Task: estimate the DFT (PBEsol) result for Hg₂Zn₃MgS₅Se (Cm).
Answer: E_form -0.68 eV/atom

Task: estimate the r2SCAN meta-GGA result for ZnRuCa (Imma).
Answer: E_form -0.19 eV/atom

Task: estimate the r2SCAN+rVV10 result for NiK₂Te₂ (Immm).
Answer: E_form -0.78 eV/atom

Task: estimate the r2SCAN+rVV10 result for Cr₂Hf₂C₃ (C2/m).
Answer: E_form -0.59 eV/atom

Task: estimate the r2SCAN meta-GGA result for IrTa₂ (I4/mcm).
Answer: E_form -0.46 eV/atom

Task: estimate the SCAN result for AlKSe₂ (C2/c) (remark: doubtful: it includes the strain energy of another functional's geometry).
Answer: E_form -1.30 eV/atom

Q: What does r2SCAN meta-GGA give for AuPt₃Ca₂ (R3̄m)?
A: The E_form is -0.92 eV/atom.

Q: What does r2SCAN meta-GGA give for Al₆Ge₅ (R3̄c)?
A: The E_form is 0.05 eV/atom.

Q: What does r2SCAN meta-GGA give for 2H-BaNiO3 (P63/mmc)?
A: The E_form is -1.96 eV/atom.

Q: What does DFT-LDA give for Ta2VN3 (P63/mmc)?
A: The E_form is -1.38 eV/atom.

Task: estimate the HSE06 hybrid DFT result for Hf2TiMo9 (Immm).
Answer: E_form -0.04 eV/atom

Q: What does r2SCAN0 give for Ca₇LiTe₈F₄₈ (R3m)?
A: The E_form is -2.84 eV/atom.

Q: What does TM give for BiBaBS₄ (C2/m) (remark: doubtful: it includes the strain energy of another functional's geometry)?
A: The E_form is -1.06 eV/atom.

Task: estimate the HSE06 hybrid DFT result for BiOsNb (F4̄3m).
Answer: E_form -0.08 eV/atom

Q: What does r2SCAN+U give for V3O5F3 (Cc)?
A: The E_form is -2.58 eV/atom.

Q: What does DFT (PBEsol) give for CaSr₃S₃O (P4/mmm)?
A: The E_form is -2.19 eV/atom.

Task: estimate the r2SCAN meta-GGA result for CuFeSc₂C (P4/mmm).
Answer: E_form -0.33 eV/atom

Task: estimate the r2SCAN meta-GGA result for Nb₄Ta₂C₃As₃ (C2/c).
Answer: E_form -0.73 eV/atom

Q: What does BEEF-vdW give for CrOCl (Pmmn)?
A: The E_form is -1.69 eV/atom.
In the lab, CrOCl (Pmmn) shows a formation enthalpy of -139 kcal/mol, or -2.01 eV/atom.

Q: What does r2SCAN+rVV10 give for BaSrPb2Sn2 (P2/m)?
A: The E_form is -0.61 eV/atom.

Q: What does r2SCAN meta-GGA give for NiTi₇C₅ (Cmcm)?
A: The E_form is -0.87 eV/atom.

Task: estimate the OFR2 result for W₃Ta₂V (P4/mmm) (remark: doubtful: it includes the strain energy of another functional's geometry).
Answer: E_form -0.07 eV/atom

Task: estimate the r2SCAN meta-GGA result for Pd₂ZrLaSb₂ (P3̄m1).
Answer: E_form -1.02 eV/atom

Q: What does TPSS give for ordered AlAs₀.₂₅Sb₀.₇₅ (P4̄m2)?
A: The E_form is -0.19 eV/atom.